First-principles data

## monoclinic Co4Ni8Pt (space group C2/m)
r²SCAN + SOC results
MAE/V: 0.93 MJ/m³
MCA energy: 0.069 meV per magnetic atom
magnetic anisotropy field HK: 2.1 T
magnetic hardness parameter κ: 0.96
theoretical (BH)_max: 250 kJ/m³
spin magnetization μ₀M: 1.12 T

## tetragonal CoHf2Zr (space group P4/mmm)
r²SCAN + SOC results
MAE/V: 1.06 MJ/m³
MCA energy: 0.51 meV per magnetic atom
spin magnetization μ₀M: 0.18 T

## tetragonal Ac2MnRaS5 (space group I4/mcm)
r²SCAN + SOC results
MAE/V: 0.16 MJ/m³
MCA energy: 0.24 meV per magnetic atom

## tetragonal As4Fe5 (space group I4/m)
r²SCAN + SOC results
MAE/V: 0.46 MJ/m³
MCA energy: 0.076 meV per magnetic atom
magnetic anisotropy field HK: 1.2 T
magnetic hardness parameter κ: 0.76
theoretical (BH)_max: 200 kJ/m³
spin magnetization μ₀M: 1.00 T

## elpasolite F6FeK2Na
r²SCAN + SOC results
MAE/V: -0.037 MJ/m³
MCA energy: -0.033 meV per magnetic atom

## trigonal AgF6Zn (space group P-31c)
r²SCAN + SOC results
MAE/V: 0.037 MJ/m³
MCA energy: 0.023 meV per magnetic atom

## tetragonal CuMn2Pd9 (space group P4/mmm)
r²SCAN + SOC results
MAE/V: -0.38 MJ/m³

## Mg2VF6 (space group P42/mnm)
r²SCAN + SOC results
MAE/V: -0.049 MJ/m³
MCA energy: -0.032 meV per magnetic atom
spin magnetization μ₀M: 0.34 T

## V2Ni9Ge (space group P4/mmm)
r²SCAN + SOC results
MAE/V: 0.13 MJ/m³
MCA energy: 0.053 meV per magnetic atom

## monoclinic Fe7Ge3 (space group C2/m)
r²SCAN + SOC results
MAE/V: 0.41 MJ/m³
MCA energy: 0.045 meV per magnetic atom
magnetic anisotropy field HK: 0.60 T
magnetic hardness parameter κ: 0.42
theoretical (BH)_max: 526 kJ/m³
spin magnetization μ₀M: 1.70 T

## tetragonal FeMgRh2 (space group P4/mmm)
r²SCAN + SOC results
MAE/V: -1.20 MJ/m³
MCA energy: -0.41 meV per magnetic atom
spin magnetization μ₀M: 0.92 T

## cubic perovskite MnO3Sr
r²SCAN + SOC results
MAE/V: 0.00 MJ/m³
MCA energy: 0.00 meV per magnetic atom

## tetragonal ordered Zr0.5Ti0.5Co (space group P4/mmm)
r²SCAN + SOC results
MAE/V: -0.13 MJ/m³
MCA energy: -0.024 meV per magnetic atom
spin magnetization μ₀M: 0.38 T

## rhombohedral CrNa4S8Y3 (space group R-3m)
r²SCAN + SOC results
MAE/V: 0.011 MJ/m³
MCA energy: 0.024 meV per magnetic atom

## tetragonal B2HfMn2 (space group I4/mmm)
r²SCAN + SOC results
MAE/V: 1.40 MJ/m³
MCA energy: 0.24 meV per magnetic atom

## monoclinic Mn2ScSe3 (space group C2/m)
r²SCAN + SOC results
MAE/V: 0.094 MJ/m³
MCA energy: 0.035 meV per magnetic atom

## orthorhombic CrMnPt2 (space group Pmmm)
r²SCAN + SOC results
MAE/V: 0.32 MJ/m³
MCA energy: 0.057 meV per magnetic atom

## orthorhombic PPdTi (space group Pnma)
r²SCAN + SOC results
MAE/V: 0.11 MJ/m³
MCA energy: 0.030 meV per magnetic atom
magnetic anisotropy field HK: 1.3 T
magnetic hardness parameter κ: 1.72
theoretical (BH)_max: 10 kJ/m³
spin magnetization μ₀M: 0.22 T

## orthorhombic BaMgMnS3 (space group Cmcm)
r²SCAN + SOC results
MAE/V: 0.051 MJ/m³
MCA energy: 0.044 meV per magnetic atom

## tetragonal LiMnSb (space group P4/nmm)
r²SCAN + SOC results
MAE/V: 0.80 MJ/m³
MCA energy: 0.34 meV per magnetic atom

## RbYMnTe3 (space group Cmcm)
r²SCAN + SOC results
MAE/V: 0.12 MJ/m³
MCA energy: 0.16 meV per magnetic atom

## tetragonal Fe2MnTi (space group P4/mmm)
r²SCAN + SOC results
MAE/V: 0.49 MJ/m³
MCA energy: 0.053 meV per magnetic atom
magnetic anisotropy field HK: 0.83 T
magnetic hardness parameter κ: 0.53
theoretical (BH)_max: 435 kJ/m³
spin magnetization μ₀M: 1.48 T

## orthorhombic FePt (space group Pmma)
r²SCAN + SOC results
MAE/V: 3.34 MJ/m³
MCA energy: 0.58 meV per magnetic atom
magnetic anisotropy field HK: 5.6 T
magnetic hardness parameter κ: 1.36
theoretical (BH)_max: 454 kJ/m³
spin magnetization μ₀M: 1.51 T
expt.: FePt (L1_0, P4/mmm): saturation magnetisation 1.433 T; FePt (P4/mmm): magnetic anisotropy constant 6.6 MJ/m³ (298 K)

## trigonal GeNTiV (space group P-3m1)
r²SCAN + SOC results
MAE/V: -0.058 MJ/m³
MCA energy: -0.018 meV per magnetic atom